With DFT (r2SCAN), we obtain for SrMg4Ag5 (space group P4/mmm) a bulk modulus of 58 GPa. Calculations on Fm-3m Co2MnAl(110) on Fd-3m ZnCr2O4(110) with r2SCAN+rVV10 with HSE06 band edges (remark: this method failed a lab check: a barrier's change between two metals on one substrate) yield an electron barrier of 2.14 eV and a hole barrier of 2.11 eV.